Formula & Symmetry & System & Theory & Result \\
\hline
tetragonal RbPt2CdIn & I-4m2 & - & DFT-r2SCAN & theoretical density 9.66 g/cm³; cohesive energy (E_coh) 3.44 eV per atom; electronic density of states at the Fermi level N(E_F) 0.38 per eV per atom \\
tetragonal NiCu & P4/mmm & on the lattice of AuCu & DFT-PBE & calculated VBM–CBM gap 0.00 eV \\